Simulation summary

PbMgI4 [C2/m] | r2SCAN+rVV10 | average electron effective mass: 0.47 m_e
CdSnAsP [Cc], electron carriers | r2SCAN + SOC (remark: The undoped crystal's own electrons and holes change the coefficient by 10 μV/K or more up to 10¹⁸ per cm³ at 900 K, and the second set's often at heavier doping and lower temperature too. Those values hang on the gap, and on giving electrons and holes the same relaxation time. r2SCAN usually makes a gap too narrow. HSE06 gives these bands a gap of 0.74 eV) | Seebeck coefficient S at T = 900 K and doping concentration 1e+18 cm⁻³: -189 μV K⁻¹ | Seebeck coefficient S at T = 900 K and doping concentration 1e+19 cm⁻³: -122 μV K⁻¹
BaCa2Cu [Cmcm] | DFT (r2SCAN) | electron population outside the atomic regions per formula unit: 0.07
ordered Cs0.25Rb0.25Na0.5Cl [P2/m] | r2SCAN+rVV10 | E_form: -2.2 eV per atom
LuVNO [P4/mmm] | DFT (r2SCAN) | average electron effective mass: 0.31 m_e
Au4InP10 [R3m] | DFT (r2SCAN) | interband contribution to ε_2 at 0.5 eV: 13 | interband contribution to ε_2 at 0.75 eV: 8.1 | interband contribution to ε_2 at 1 eV: 3.4 | interband contribution to ε_2 at 1.25 eV: 2.5 | interband contribution to ε_2 at 1.5 eV: 4.3 | interband contribution to ε_2 at 2 eV: 6.6
Ge2Sn4SiC [Amm2] | HISS | wavenumber of the lowest-lying optical phonon at the Brillouin zone centre (negative if imaginary): 52.11 1/cm
pyrochlore Cd2Os2O7 | DFT (r2SCAN) | average atomic basin volume of cadmium from Bader analysis: 14.6 Å³ | average atomic basin volume of osmium from Bader analysis: 10.5 Å³ | average atomic basin volume of oxygen from Bader analysis: 11.7 Å³